Computed values

Bi₂MgCaRb₂ in P-4m2 was studied in r2SCAN meta-GGA, where its G_Hill equals 10.99 GPa, its E_Hill equals 27.71 GPa, its elastic stiffness constant C11 equals 41.01 GPa, its elastic stiffness constant C12 equals 8.38 GPa and its elastic stiffness constant C13 equals 11.60 GPa.
Cd₃NiTi₈ in P4/mmm was studied in PET-OMat-S (machine-learned potential), where its G_Hill equals 38.39 GPa, its E_Hill equals 101.0 GPa, its elastic stiffness constant C11 equals 169.0 GPa, its elastic stiffness constant C12 equals 27.77 GPa, its elastic stiffness constant C13 equals 76.87 GPa and its elastic stiffness constant C33 equals 120.0 GPa.
GaAl₅N₅As in P1 was studied in PET-OMAD-S+D3(BJ) (machine-learned potential), where its G_Hill equals 86.47 GPa, its E_Hill equals 221.0 GPa, its Poisson's ratio from the Hill-averaged bulk and shear moduli equals 0.278, its empirically estimated Vickers hardness equals 13.06 GPa, its vL (polycrystal) equals 8.339 km/s and its polycrystalline transverse sound velocity equals 4.626 km/s.
RbRuF₆ (rubidium hexafluororuthenate(V)) in R-3m was studied in PET-OMat-S (machine-learned potential), where its G_Hill equals 4.83 GPa, its E_Hill equals 13.03 GPa, its elastic stiffness constant C11 equals 24.86 GPa, its elastic stiffness constant C12 equals 13.22 GPa, its elastic stiffness constant C13 equals 6.65 GPa and its elastic stiffness constant C33 equals 26.57 GPa.
V₃HfSiC₂ in Cmcm was studied in MACE-MPA-0 (machine-learned potential), where its G_Hill equals 90.59 GPa, its E_Hill equals 238.3 GPa, its Poisson's ratio from the Hill-averaged bulk and shear moduli equals 0.315, its vL (polycrystal) equals 6.650 km/s, its polycrystalline transverse sound velocity equals 3.455 km/s and its θD from the mean sound velocity equals 503.0 K.
CdNi₅P in P4/mmm was studied in SevenNet-l3i5 (machine-learned potential), where its G_Hill equals 50.53 GPa, its E_Hill equals 137.4 GPa, its elastic stiffness constant C11 equals 217.2 GPa, its elastic stiffness constant C12 equals 143.2 GPa, its elastic stiffness constant C13 equals 128.3 GPa and its elastic stiffness constant C33 equals 232.7 GPa.
Ga₂ZnCo₄Fe in P4/mmm was studied in r2SCAN meta-GGA (remark: doubtful), where its G_Hill equals 81.57 GPa, its E_Hill equals 210.6 GPa, its elastic stiffness constant C11 equals 319.4 GPa, its elastic stiffness constant C12 equals 47.25 GPa, its elastic stiffness constant C13 equals 142.7 GPa and its elastic stiffness constant C33 equals 207.2 GPa.
Within GGA-PBEsol, InBNP in P3m1 is found to have a G_Hill of 76.50 GPa, an E_Hill of 193.3 GPa, an elastic stiffness constant C11 of 250.7 GPa, an elastic stiffness constant C12 of 71.27 GPa, an elastic stiffness constant C13 of 55.71 GPa and an elastic stiffness constant C33 of 370.6 GPa.
Mg₃BeSe₂Te₂ in Pmm2 was studied in PET-OMat-S+D3(BJ) (machine-learned potential), where its G_Hill equals 15.31 GPa, its E_Hill equals 41.47 GPa, its Poisson's ratio from the Hill-averaged bulk and shear moduli equals 0.355, its vL (polycrystal) equals 4.186 km/s, its polycrystalline transverse sound velocity equals 1.987 km/s and its θD from the mean sound velocity equals 223.2 K.
TlKSi in P-6m2 was studied in PET-MAD-S 1.6 (machine-learned potential), where its G_Hill equals 17.71 GPa, its E_Hill equals 42.96 GPa, its elastic stiffness constant C11 equals 72.61 GPa, its elastic stiffness constant C12 equals 21.79 GPa, its elastic stiffness constant C13 equals 4.65 GPa and its elastic stiffness constant C33 equals 36.36 GPa.
Pd₂Pt₂SiGe in P4mm (1 + 1 superlattice) was studied in PET-OMat-S (machine-learned potential), where its G_Hill equals 36.57 GPa, its E_Hill equals 102.0 GPa, its highest Γ-point phonon frequency of the simulation cell equals 411.1 cm⁻¹, its Poisson's ratio from the Hill-averaged bulk and shear moduli equals 0.394, its vL (polycrystal) equals 4.121 km/s and its polycrystalline transverse sound velocity equals 1.722 km/s.
GaN (gallium nitride) in P-6m2 was studied in rev-vdW-DF2, where its G_Hill equals 43.49 GPa, its E_Hill equals 112.1 GPa, its elastic stiffness constant C11 equals 395.2 GPa, its elastic stiffness constant C12 equals 211.6 GPa, its elastic stiffness constant C13 equals 19.90 GPa and its elastic stiffness constant C33 equals 30.18 GPa. As measured, GaN (P63mc) has a shear modulus of 118 GPa and a Young's modulus of 295 GPa (nanoindentation).
Within SevenNet-l3i5 (machine-learned potential), Nb₂AlLuO₈ in Cm is found to have a G_Hill of 45.46 GPa, an E_Hill of 123.9 GPa, a highest Γ-point phonon frequency of the simulation cell of 892.1 cm⁻¹, an AlNbO₄–LuNbO₄ mixing energy (C2/m endmembers as reference) of 53.84 meV per atom, a Poisson's ratio from the Hill-averaged bulk and shear moduli of 0.362 and a vL (polycrystal) of 6.373 km/s.
YOBr (yttrium oxybromide) in R-3m (on the lattice of YOCl) was studied in PET-OMAD-S+D3(BJ) (machine-learned potential), where its G_Hill equals 41.74 GPa, its E_Hill equals 109.3 GPa, its elastic stiffness constant C11 equals 161.2 GPa, its elastic stiffness constant C12 equals 78.08 GPa, its elastic stiffness constant C13 equals 60.79 GPa and its elastic stiffness constant C33 equals 141.0 GPa.
Within PET-MAD-S 1.6 (machine-learned potential), Si6GeSn5 in P3m1 is found to have a G_Hill of 32.96 GPa, an E_Hill of 83.73 GPa, an elastic stiffness constant C11 of 107.8 GPa, an elastic stiffness constant C12 of 42.64 GPa, an elastic stiffness constant C13 of 28.77 GPa and an elastic stiffness constant C33 of 131.2 GPa.
RhNiMnTa in I-4m2 was studied in PET-OMat-S (machine-learned potential), where its G_Hill equals 72.97 GPa, its E_Hill equals 191.5 GPa, its highest Γ-point phonon frequency of the simulation cell equals 233.3 cm⁻¹, its Poisson's ratio from the Hill-averaged bulk and shear moduli equals 0.312, its vL (polycrystal) equals 4.753 km/s and its polycrystalline transverse sound velocity equals 2.482 km/s.